First-principles data

Calculations on a Cl-for-O substitution in scheelite-type calcium molybdate with r2SCAN with HSE06 band edges (remark: further charges may be stable) yield a transition level above valence band (+1/0) of 3.23 eV and a transition level below conduction band (+1/0) of 1.65 eV.
Calculations on Ni on Cu's site in CuAlTeS (Cc) with r2SCAN with HSE06 band edges yield a transition level above valence band (+1/0) of 0.62 eV, a transition level below conduction band (+1/0) of 1.86 eV, a transition level above valence band (0/-1) of 1.72 eV and a transition level below conduction band (0/-1) of 0.76 eV.